Computed values

With HSE06, we obtain for In5La9S21 (R3) a theoretical band gap Eg of 2.84 eV. Calculations on Pb5Ir2 (C2/c) (using the Ir2In5 cell parameters) with r²SCAN yield a theoretical band gap Eg of 0.00 eV. Calculations on NiFeTa2 (Amm2) with r²SCAN yield a theoretical band gap Eg of 0.00 eV. With HSE06+D3(BJ), we obtain for a 2D sheet of Ta3TeI7 (P6_3mc) (2-layer stack) a theoretical band gap Eg of 0.65 eV.